Ca4SiGe (R-3m, #166)
functional: PET-OMAD-S (machine-learned potential)
unit-cell volume (hexagonal axes): 536.4 Å³
number of formula units Z: 3
volume per atom: 29.80 Å³

Ga3AlN4 (Pm, #6)
functional: SevenNet-l3i5 (machine-learned potential)
cell volume V: 91.58 Å³
number of formula units Z: 1

TiMnFeCo (F-43m, #216)
functional: r2SCAN meta-GGA
remark: doubtful
cell volume (Z = 4): 200.7 Å³

Ta2NbMoS8 (Pmm2, #25)
functional: rVV10
unit cell volume: 237.3 Å³
number of formula units Z: 1